According to r2SCAN, Be₂SrN₂ (space group I4/mcm) has a static dielectric constant of 11.9.
At the PBEsol level, Cd₂Hg₂SeTe₃ (space group Amm2) shows a shear modulus (Hill average) of 13.79 GPa, a Young's modulus (Hill average) of 37.39 GPa, a Poisson's ratio (Hill average) of 0.356, a longitudinal speed of sound in a polycrystal of 2.995 km/s, a transverse speed of sound in a polycrystal of 1.416 km/s and an elastic Debye temperature of 148.1 K.
At the r2SCAN level, BiCoSc (space group F-43m) shows a sizes of spin moments (with spin-orbit coupling, Co) of 1.13 μB.
At the r2SCAN+rVV10 level, Rb2Ho2PaSe6 (space group C2/m) (remark: 4f levels left out) shows an energy above hull of 2 meV/atom, a density of 5.58 g/cm³, a net moment without 4f moments of 1 μB per formula unit and a formation energy with spin-orbit coupling of -1.912 eV/atom.